{"compound": "orthorhombic CuBe2BS4", "space_group": "Pmc21", "method": "r²SCAN", "cell volume V [Å³]": 456.3, "number of formula units Z": 4, "volume per atom [Å³]": 14.26}
{"compound": "monoclinic Hg3Cu7", "space_group": "C2/m", "method": "GGA-PBEsol", "unit cell volume [Å³]": 281.9, "number of atoms in the cell": 20, "volume per atom [Å³]": 14.10}
{"compound": "Ni6Co5Pt", "space_group": "Pm", "method": "PET-OMat-S (machine-learned potential)", "unit cell volume (Z = 1) [Å³]": 135.6, "volume per atom [Å³]": 11.30}
{"compound": "monoclinic HfZrTa2Se8", "space_group": "C2/m", "method": "r2SCAN+D3(BJ)", "unit cell volume [Å³]": 564.3, "number of formula units Z": 2}
{"compound": "rhombohedral BiFeO3", "space_group": "R3c", "method": "B3LYP", "volume of the unit cell (hexagonal axes, Z = 6) [Å³]": 393.3}
{"compound": "tetragonal BaMgAl3", "space_group": "I-4m2", "method": "HISS", "volume of the conventional unit cell (Z = 2) [Å³]": 249.9}
{"compound": "orthorhombic HfZr2TiO8", "space_group": "C222", "method": "GGA-PBEsol", "volume of the unit cell [Å³]": 321.1, "number of formula units Z": 2}
{"compound": "Ca2OS", "space_group": "Pmmn", "method": "HSE", "unit cell volume [Å³]": 154.2, "number of atoms in the cell": 8}
{"compound": "triclinic AsO", "space_group": "P-1", "method": "SCAN+rVV10", "unit cell volume (Z = 2) [Å³]": 61.90, "volume per atom [Å³]": 15.48}
{"compound": "TiPdNiAl", "space_group": "P-6m2", "method": "TM", "unit cell volume (Z = 2) [Å³]": 114.6}
{"compound": "Na3Np2VSe6", "space_group": "C2/m", "method": "r²SCAN", "conventional cell volume [Å³]": 600.0, "number of formula units Z": 2, "volume per atom [Å³]": 25.00}
{"compound": "orthorhombic TiNbGe2Si2", "space_group": "F222", "method": "r²SCAN", "unit cell volume (Z = 4) [Å³]": 363.4}
{"compound": "rhombohedral CuScS2", "space_group": "R-3m", "method": "r²SCAN", "volume of the conventional unit cell (hexagonal axes, 12 atoms) [Å³]": 260.9, "volume per atom [Å³]": 21.74}
{"compound": "B2 NiAl", "space_group": "Pm-3m", "method": "r²SCAN", "unit cell volume [Å³]": 23.44, "number of formula units Z": 1, "volume per atom [Å³]": 11.72}
{"compound": "hexagonal Sc3NiCu2Al3", "space_group": "P-62m", "method": "r²SCAN", "cell volume (Z = 1) [Å³]": 146.2, "volume per atom [Å³]": 16.25}
{"compound": "orthorhombic YPtAl", "space_group": "Pnma", "method": "r²SCAN", "cell volume V (Z = 4) [Å³]": 235.2}